Computed values

crystal	symmetry	functional	result
La₅As₄Bi	No. 139	GGA-PBEsol	atomic volume 29.9 Å³/atom
YRh₂P₂	No. 139	r2SCAN meta-GGA	atomic volume 15.4 Å³/atom
TiAuAl	F-43m	r2SCAN meta-GGA	modulus of rigidity (G) 61.5 GPa; Young modulus 159 GPa; Poisson ratio (ν) 0.30; mass per unit volume 8.08 g/cm^3; modulus of hydrostatic compression 131 GPa; universal anisotropy index A^U 0.41
SrCr(AsO4)2	C2/m	r2SCAN+U	atomic volume 13.3 Å³/atom
RbMg₂Cd₂Sb₃	No. 47	r2SCAN+rVV10	number of 4p electrons per rubidium atom in filled states 6.0; band center ε_4p − E_VBM of occupied Rb states -11.91 eV; number of 4d electrons per cadmium atom in filled states 10; band center ε_4d − E_VBM of occupied Cd states -9.07 eV; number of 5s electrons per antimony atom in filled states 1.8; band center ε_5s − E_VBM of occupied Sb states -9.03 eV
Zn₃MnCr₈Te₁₆	No. 160	HSE06 hybrid DFT	calculated electronic band gap 0.36 eV
Ba₂CaGeTe₄	No. 10	DFT-LDA	enthalpy of formation -1.26 eV/atom
VFe	Pm-3m	r2SCAN meta-GGA	first moment of the normalized vanadium partial phonon density of states 229 cm^-1; first moment of the normalized iron partial phonon density of states 187 cm^-1